Simulation summary

Calculations on cesium octafluororhenate(VII) (space group P4/nmm) with DFT-r2SCAN (remark: without LO-TO splitting) yield a maximum zone-center phonon frequency (no LO-TO splitting) of 682 cm^-1.
Calculations on BaEu (space group P4/nmm) with DFT-r2SCAN yield a number of electrons in occupied 5p states per Ba atom of 6.0, a centroid of the occupied Ba 5p PDOS (EF = 0) of -14.80 eV, a number of electrons in occupied 5d states per Eu atom of 1.4, a centroid of the occupied Eu 5d PDOS (EF = 0) of -0.93 eV, a number of electrons in occupied 4f states per Eu atom of 6.9 and a centroid of the occupied Eu 4f PDOS (EF = 0) of -0.58 eV.
Calculations on CuSb3Sn2 (space group Cc) (compare: mixture) with RPBE against the same mixture relaxed again yield a RPBE energy relative to the mixture of competing phases of 13 meV per atom.
Calculations on GaHRbSb (space group P3m1) with r2SCAN+rVV10 shifted to the HSE06 gap yield a RI (long-wavelength limit) of 2.79, an electronic contribution to the dielectric constant of 7.80, a real part of the complex refractive index at 589 nm of 3.04, a static electronic birefringence of 0.717, an optical anisotropy Δn (589 nm) of 0.828 and a direct absorption edge (α = 1 μm⁻¹) of 1.46 eV.
Calculations on CuInO4Sb (space group Imma) with DFT-r2SCAN yield an enthalpy of formation of -1.1 eV per atom.
With r2SCAN+rVV10, we obtain for BiGaTe (space group Pm) (at a temperature of 600 K) a phonon frequency below which 50% of the heat is carried for a grain size of 100 nm of 35 cm^-1 and a phonon frequency below which 90% of the heat is carried for a grain size of 100 nm of 79 cm^-1.
With HSE06 + spin-orbit coupling, we obtain for the Hg0.0625Mg0.9375S/Hg0.0625Zn0.9375S0.375Se0.4375Te0.1875 heterojunction on a (001) Zn0.375Cd0.625S substrate a conduction-band edge of Hg0.0625Zn0.9375S0.375Se0.4375Te0.1875 above that of Hg0.0625Mg0.9375S of -0.268 eV, a valence-band edge of Hg0.0625Mg0.9375S above that of Hg0.0625Zn0.9375S0.375Se0.4375Te0.1875 of -1.56 eV, a calculated energy gap of Hg0.0625Mg0.9375S of 3.80 eV and a calculated energy gap of Hg0.0625Zn0.9375S0.375Se0.4375Te0.1875 of 1.97 eV.
Calculations on RuSb2Ti6 (space group P-62m) with DFT-r2SCAN yield a density of states at the Fermi level of 0.81 per eV per atom.
With DFT-r2SCAN, we obtain for Ag2Cu5Pd2 (space group C2/m) a lightness (L*) of 82, a CIELAB a* (+ red, − green) of 1, a CIELAB b* of 6 and a C* value in CIELAB color space of 6.
With r2SCAN+rVV10, we obtain for CIPSe (space group P-31c) a volume per atom of 23 Å^3/atom.
With DFT-r2SCAN, we obtain for C2PtS2Sr5 (space group Cmcm) a total magnetic moment per atom of 0.0 μ_B/atom.
With DFT-r2SCAN, we obtain for Bi2RuO6 (space group C2/m) a G of 52.8 GPa, a Young's modulus of 137 GPa, a Poisson ratio of 0.30, a ρ of 8.58 g/cm3, a K of 107 GPa and a universal elastic anisotropy index of 0.90.
Calculations on aluminum in an interstitial position (Al(i)) in melt-quenched amorphous O0.6Sc0.4 with DFT-HSE06 (remark: this method failed its lab check; a learned potential made the glass) yield a standard deviation of the (+3/+2) charge transition level above the VBM across sites of 0.36 eV, a standard deviation of the (+2/+1) charge transition level above the VBM across sites of 0.40 eV and a standard deviation of the (+3/+1) charge transition level above the VBM across sites of 0.09 eV.
With r2SCAN+rVV10 with HSE06 band edges, we obtain for a selenium vacancy (V(Se)) in ordered MgTe0.5Se0.5 (space group P3m1) (in the growth regime where the defect forms most readily) a formation energy in the +2 charge state with the Fermi level at the valence band maximum of -1.15 eV, a formation energy in the +1 charge state with the Fermi level at the valence band maximum of 0.39 eV, a formation energy in the 0 charge state with the Fermi level at the valence band maximum of 1.64 eV, a formation energy in the -1 charge state with the Fermi level at the valence band maximum of 4.36 eV and a formation energy in the -2 charge state with the Fermi level at the valence band maximum of 7.60 eV.
Calculations on NiPdPt8 (space group P4/m) ((001) in-plane biaxial strain of -0.8%) with PBEsol+DMFT yield a calculated band gap of 0.0 eV.
With DFT-r2SCAN, we obtain for CaIn4MgS8 (space group R3m) (at a temperature of 300 K) a κL of 1.9 W/m·K, a monoisotopic lattice thermal conductivity of 1.9 W/m·K, a κL at 100 nm grain size of 1.3 W/m·K, a thermal diffusivity α (lattice only) of 1.2 mm²/s, a CV of 1.61 MJ/(m³ K) and a mode-heat-capacity-weighted average anharmonic linewidth as a percentage of frequency of 3.6.